{"compound": "Fe2TcO5", "space_group": "C2/c, monoclinic", "method": "UppASD on a fit to orders in HSE06", "T_N used for spin dynamics [K]": 834, "highest magnon frequency at 300 K [THz]": 31.3, "spectral width of the highest-frequency magnon peak at 300 K [THz]": 2.1}